AgZnGaS3 (Cm, monoclinic), point defect Li_{Zn}, in the growth regime where the defect forms most readily by r2SCAN with HSE06 band edges (remark: further charges may be stable) -> formation energy with Fermi level in mid gap -0.11 eV
BaGeOF4 (Pbcm, orthorhombic), point defect Va_{Ba}, in the growth regime where the defect forms most readily by r2SCAN with HSE06 band edges -> formation energy with Fermi level at valence band top (charge +2) 3.74 eV, formation energy with Fermi level at valence band top (charge -1) 5.42 eV, formation energy with Fermi level at valence band top (charge -2) 7.78 eV
CsNiCl3-type cesium cadmium bromide, point defect Va_{Cd} by r2SCAN+rVV10 with HSE06 band edges (remark: further charges may be stable) -> unpaired electrons (charge +2) 0.00, unpaired electrons (charge -1) 1, unpaired electrons (charge -2) 0.00
Hg3Ta2(SO4)F10 (Fdd2, orthorhombic) by r2SCAN+rVV10 -> bulk over shear modulus 2.86, longitudinal sound speed 2.55 km/s, transverse sound speed 1.25 km/s, mean sound speed 1.40 km/s, Debye temperature 167 K, minimum lattice thermal conductivity 0.45 W/(m K)
Al4SiO8 (C2/m, monoclinic), point defect Ti_{Al}, 4i site at (0.24, 0, 0.64) by r2SCAN with HSE06 band edges -> emission width at 300 K (hole capture at charge 0) 0.77 eV
GaV2O4 (I4_1/amd, tetragonal) by r2SCAN+U -> nearest neighbours (Ga–O) 1.86 Å, nearest neighbours (V–O) 2.06 Å
MgGa2Se3Te (C2) by r²SCAN -> volume 27.3 Å³ per atom
bilayer ZrSe2 by r2SCAN+rVV10 -> normal stiffness 60.1 GPa/nm, shear stiffness 17.4 GPa/nm, gap between the layers' outermost nuclei 3.065 Å
C14H12CuN2O10 (P-1, triclinic) by r2SCAN+rVV10 -> magnetisation 0.032 T
orthorhombic bismuth tungstate (Pca2_1, orthorhombic), at a temperature of 300 K by r²SCAN -> median speed (heat carriers along the worst direction) 1.6 km/s, median lifetime (heat carriers along the worst direction) 7.9 ps
3R-molybdenum diselenide, under biaxial strain of +1.2% in the (0001) plane by PBEsol on HSE06 bands + spin-orbit coupling -> electron mobility at 300 K (mean over directions) 153.7 cm²/(V s), electron mobility at 300 K (in the strained plane, on average) 229.8 cm²/(V s), electron mobility at 300 K (normal to the strained plane) 1.505 cm²/(V s), hole mobility at 300 K (mean over directions) 214.3 cm²/(V s), hole mobility at 300 K (in the strained plane, on average) 269.4 cm²/(V s) [experiment: MoSe2 (P63/mmc): electron mobility = 15 cm²/(V s) (298 K, n-type)]
In2GeS4 (Pnma, orthorhombic), at a temperature of 600 K by r²SCAN -> cubic forces at classical thermal displacements percent of harmonic 26, four phonon percent of heat carrying phonons scattering 11, tunnelling percent of conductivity 20
Ag2InGaTe4 (I-42m, tetragonal) by r²SCAN -> bulk modulus 44 GPa
Rb3KRu2O8 (P-3m1, trigonal) by r²SCAN -> quadrupole coupling size (Ru) 8.94 MHz, highest NQR line (Ru) 2.68 MHz
orthopyroxene magnesium metagermanate by CAM-B3LYP -> lowest optical phonon at the zone centre (negative if imaginary) 61.83 cm⁻¹
double perovskite K2LiInF6(100) by r²SCAN -> surface ionization energy 7.38 eV